First-principles data

r²SCAN run on Cu2PdO4 [P-1, #2] finished: conduction-band effective mass = 0.76 m0
r²SCAN+rVV10 run on Zn3MnCr8Te16 [R3m, #160] finished: density of electronic states at εF = 0.030 per eV per atom
r²SCAN run on MnSc2HfS6 [R3, #146] finished: Mn-site Vzz = 0.53 ×10²¹ V/m², asymmetry parameter η of the Mn EFG tensor = 0.00, magnitude of CQ(Mn) = 4.25 MHz, frequency of the uppermost Mn NQR line = 1.28 MHz, Hf-site Vzz = -1.55 ×10²¹ V/m², asymmetry parameter η of the Hf EFG tensor = 0.00
r²SCAN run on Mg2CoIr5B2 [P4/mbm, #127], dilute Ge dopant (remark: it replaces Co) finished: enthalpy of solution at saturation = -0.07 eV, ΔV = 0.3 Å³ per solute atom
r²SCAN run on SrInAlGe2 [P3m1, #156] finished: magnitude of CQ(In) = 47.4 MHz, frequency of the uppermost In NQR line = 7.89 MHz, Al-site Vzz = 0.43 ×10²¹ V/m², asymmetry parameter η of the Al EFG tensor = 0.00, magnitude of CQ(Al) = 1.52 MHz, frequency of the uppermost Al NQR line = 0.456 MHz
r²SCAN run on Ba6Ga5N [R-3c, #167], (10-14) surface plane, terminated by Ba over Ba and 2 Ga finished: outward relaxation of surface Ba atoms relative to the slab center = -0.10 Å
r²SCAN run on Ca2UN3 [Immm] finished: hull distance = 25 meV atom⁻¹, cohesive energy (E_coh) = 5.56 eV/atom, calculated density = 6.72 g/cm^3, ΔEf with SOC = -1.582 eV/atom
r²SCAN run on scandium on top of In2AsP(110) finished: interfacial energy γ = -3.84 J/m^2
r²SCAN+rVV10 run on C12H12CoS [C2] finished: Bader partial charge averaged over Co sites = 0.62 e, Bader partial charge averaged over C sites = -0.09 e, Bader partial charge averaged over H sites = 0.06 e, Bader partial charge averaged over S sites = -0.26 e
r²SCAN run on AgAu10Ga2 [Fmmm, #69] finished: Bader partial charge averaged over Ag sites = 0.35 e, Bader partial charge averaged over Au sites = -0.20 e, Bader partial charge averaged over Ga sites = 0.81 e
r²SCAN+rVV10 run on F-43m BN(110) on F-43m CdSe(110) finished: work of separation W_sep = 0.329 J/m^2, minimum interfacial distance = 2.37 Å, interface dipole potential = 0.555 eV
r²SCAN+rVV10 shifted to the HSE06 gap run on C18H15ClN2O2S [P-1, #2] finished: n (λ = 589 nm, E at 17° to b) = 1.64, principal refractive index at 589 nm (24° from a) = 1.91, n (λ = 589 nm, E at 12° to c) = 2.04
r²SCAN+rVV10 run on TlTbSe2 [R-3m, #166] (remark: 4f levels left out) finished: hull distance = 0.0 meV atom⁻¹, calculated density = 7.56 g/cm^3, ΔEf with SOC = -1.575 eV/atom; vs measured: TlTbSe2 (monoclinic): density 7.22 g/cm³ (X-ray)
r²SCAN run on amorphous silicon boron calcium oxynitride (B/(Si+B+Ca) = 0.24, Ca/(Si+B+Ca) = 0.12, N/(N+O) = 0.33) (remark: a learned potential made the glass) finished: ε(0) = 6.196
r²SCAN+SOC run on Nb2PdS5 [C2/m, #12] (remark: The undoped crystal's own electrons and holes change the coefficient by 10 μV/K or more up to 10²¹ per cm³ at 300 K, up to 10²¹ at 600 K and up to 10²¹ at 900 K, and the second set's often at heavier doping and lower temperature too. Those values, of which some even have their sign reversed, hang on the overlap, and on giving electrons and holes the same relaxation time. r2SCAN can close a real gap. HSE06 gives these bands no gap) finished: 300 K undoped thermopower along the axis of third-highest σ = 16 μV/K, 600 K undoped thermopower along the axis of third-highest σ = 21 μV/K, 900 K undoped thermopower along the axis of third-highest σ = 43 μV/K
r²SCAN run on Sr3Ga4Ge2 [C2/m] finished: plasma energy = 2.88 eV, root-mean-square Fermi velocity = 5.32 ×10⁵ m/s, resistivity–mean free path product (ρλ) = 32.9 ×10⁻¹⁶ Ω m², ħω_p,min = 2.62 eV, Drude plasma energy (maximum over directions) = 3.31 eV, resistivity × MFP along the best axis = 24.9 ×10⁻¹⁶ Ω m²
r²SCAN run on CsRbCdPb [P21/m] finished: hull distance = 0.0 meV atom⁻¹, cohesive energy (E_coh) = 1.60 eV/atom, calculated density = 4.91 g/cm^3, ΔEf with SOC = -0.289 eV/atom
r²SCAN+rVV10 run on hexagonal carbon(0001) on top of tetragonal tin dioxide (100) finished: minimum interfacial distance = 3.00 Å, interface dipole potential = -2.01 eV
PBEsol+SOC run on Pd3Ni [P63/mmc, #194], (0001) surface plane, 4.4 Å thick finished: magnetic moment per atom = 0.50 μ_B/atom
r²SCAN run on epsilon-Zn(OH)2 finished: C44 = 20.1 GPa, C55 = 25.5 GPa, C66 = 17.0 GPa
HSE06+SOC run on Ag3AsO4 [R3c, #161], holes finished: S at carrier concentration 1e+18 cm⁻³ and T = 300 K = 693 μV/K, S at carrier concentration 1e+19 cm⁻³ and T = 300 K = 495 μV/K, S at carrier concentration 1e+20 cm⁻³ and T = 300 K = 299 μV/K, S at carrier concentration 1e+21 cm⁻³ and T = 300 K = 119 μV/K
HSE run on RaO [Fm-3m] finished: theoretical minimum vertical gap between the valence and conduction bands = 3.12 eV
GGA-PBEsol run on stannite-type Cu2HgGeTe4 finished: lowest q = 0 optical phonon frequency ν_opt (minus sign if imaginary) = 35.88 cm-1, κl,avg (300 K) = 3.251 W/mK, phonon thermal conductivity perpendicular to the c-axis at 300 K = 3.541 W/mK, c-axis component of the lattice thermal conductivity tensor at 300 K = 2.671 W/mK, average κL at 300 K (isotopically pure) = 3.287 W/mK
r²SCAN with HSE06 band edges run on 21R-SiC [R3m, #160], P_Si, 3a position (0, 0, 0.62), optimal growth conditions for forming this defect finished: formation energy with the Fermi level at midgap = -0.01 eV
r²SCAN run on YSe [P-6m2, #187] finished: magnetization = 0.21 T, spin polarization at EF = -20 %
r²SCAN run on K2IrO4 [C2/m, #12] finished: energy offset ΔE to the next same-spin valence band = 0.37 eV
r²SCAN+SOC run on HgF2 [Fm-3m] (remark: The undoped crystal's own electrons and holes change the coefficient by 10 μV/K or more up to 10¹⁸ per cm³ at 900 K, and the second set's often at heavier doping and lower temperature too. Those values hang on the gap, and on giving electrons and holes the same relaxation time. r2SCAN usually makes a gap too narrow. HSE06 gives these bands a gap of 2.48 eV) finished: intrinsic charge-carrier density (ni, 600 K) = 2.2e+15 cm⁻³, intrinsic charge-carrier density (ni, 900 K) = 1.6e+17 cm⁻³
r²SCAN run on Ba(PF6)2 [P1, #1] (remark: signs depend on the cell's orientation) finished: d22 (SHG) = 0.41 pm/V, d16 (SHG) = -0.32 pm/V, d14 (SHG) = -0.17 pm/V, d23 (SHG) = -0.04 pm/V, d31 (SHG) = -0.01 pm/V, d33 (SHG) = 0.01 pm/V
GGA-PBEsol run on GdTaO4 [P2/c, #13], +4.5% shear deformation between [010] and [100] finished: lowest q = 0 optical phonon frequency ν_opt (minus sign if imaginary) = 104.4 cm-1
r²SCAN run on cadmium on top of 6H-SiC(0001) finished: interfacial energy γ = 1.65 J/m^2
r²SCAN run on Zr4ZnAlC2 [P-6m2] finished: average volume per atom = 17.2 Å³/atom
r²SCAN+rVV10 shifted to the HSE06 gap run on Cs2CdCrS4 [Fddd, #70] finished: refractive index along the a axis at 589 nm = 2.35, refractive index along the b axis at 589 nm = 2.27, real part of the refractive index for E ∥ c at 589 nm = 2.27